| compound | space group | case | functional | total magnetic moment per atom [μ_B/atom] | lab value |
|---|---|---|---|---|---|
| PuAgNaCl6 | #163 | - | r2SCAN+U | 0.44 | - |
| Bi2FeCoO8 | #65 | +0.75% equibiaxial strain in (100) | HSE06 | 0.40 | - |
| mullite-type Fe4Bi2O9 | - | - | r2SCAN | 0.00 | - |
| Pd2SmLiP2 | #164 | uniaxial [1-100] strain of +2.4% | BEEF-vdW | 0.93 | - |
| MgSnVCl6 | P-31c | - | r2SCAN+U | 0.00 | - |
| PtNi3 | #194 | - | r2SCAN | 0.71 | Ni0.75Pt0.25 (alloy): saturation moment per atom = 0.44 μB |
| Mn2CaP2 | #11 | - | r2SCAN | 1.50 | - |
| GeSiS3 | #4 | - | r2SCAN+rVV10 | 0.00 | - |
| Ag4Sc5Si6 | #71 | - | r2SCAN | 0.00 | - |
| Ca2CuZn2P3 | P63/mmc | - | r2SCAN+rVV10 | 0.00 | - |
| Be2Ti3Sc2B8N2 | #164 | - | PBEsol | 0.00 | - |
| Sn2Ni8CoS2 | #119 | - | r2SCAN | 0.00 | - |
| Rh9Y4Si5 | #166 | - | r2SCAN | 0.00 | - |
| SnPt6Cr | #123 | in the unit cell of CrRh6Sn | MS1 | 0.36 | - |
| MgCaSrSi2O7 | #4 | - | r2SCAN+rVV10 | 0.00 | - |
| orthorhombic SnZnN2 | #33 | - | r2SCAN | 0.00 | - |